First-principles data

| Formula | Space group | Method | Remark | Result |
|---|---|---|---|---|
| Mg5VO6 | C2/m | r2SCAN+U | - | conventional cell volume (Z = 2) 227.0 Å³ |
| Cs2AgI | P4/mmm | SevenNet-l3i5 (machine-learned potential) | - | conventional cell volume (Z = 1) 191.7 Å³; volume per atom 47.93 Å³ |
| K3BSb2 | C2/c | PET-MAD-S 1.6 (machine-learned potential) | - | conventional cell volume (24 atoms) 892.0 Å³; volume per atom 37.17 Å³ |
| AuCd | P63/mmc | r2SCAN meta-GGA | - | conventional cell volume 88.66 Å³; number of formula units Z 2 |
| t-tellurium | - | r2SCAN meta-GGA | doubtful: it relaxed to a cell whose proportions differ from the given one's by over 8% | conventional cell volume 109.3 Å³; number of atoms in the cell 3; volume per atom 36.42 Å³ |
| CsRbI2 | P-3m1 | DFT (PBE) | - | conventional cell volume 225.7 Å³; number of formula units Z 1 |
| wurtzite aluminum nitride | - | PET-MAD-S 1.6 (machine-learned potential) | - | conventional cell volume 41.63 Å³; number of formula units Z 2 |
| HfV2SSe5 | P3m1 | r2SCAN+D3(BJ) | - | conventional cell volume 193.0 Å³; number of atoms in the cell 9 |